Computed values

r²SCAN+rVV10 predicts that CsTc3Te3 (P63/m) has a density of 6.77 g/cm³, an energy above competing phases of 25 meV/atom, a cohesive energy of 4.47 eV/atom and a states at Fermi level of 0.28 per eV per atom.
DFT (r2SCAN) gives Hf2PdBi2 (I4/mmm) a density of 11.77 g/cm³, an energy above competing phases of 87 meV/atom, a cohesive energy of 4.59 eV/atom and a states at Fermi level of 0.65 per eV per atom.
r²SCAN+U predicts that Cs2NaCoF6 (R-3m) has a density of 4.52 g/cm³ and an energy above competing phases of -30 meV/atom.
r²SCAN+D4 gives demicheleite-(Cl) (bismuth sulfochloride) a density of 5.87 g/cm³ and an energy above competing phases of -36 meV/atom. In experiments on BiSCl (Pnma), the density is 6.04 g/cm³ (298 K, X-ray).
DFT (r2SCAN) predicts that LuAsSe (Pnma) has a density of 8.57 g/cm³, an energy above competing phases of 10 meV/atom, a cohesive energy of 4.77 eV/atom and a states at Fermi level of 0.01 per eV per atom.
r²SCAN+U gives LiFeCr2O7 (C2) a density of 3.66 g/cm³.
DFT (r2SCAN) predicts that TiZr3O8 (I-42m) has a density of 5.62 g/cm³, an energy above competing phases of 22 meV/atom and a cohesive energy of 7.32 eV/atom.
DFT (r2SCAN) gives AgHTe (P213) a density of 4.90 g/cm³ and a cohesive energy of 2.41 eV/atom.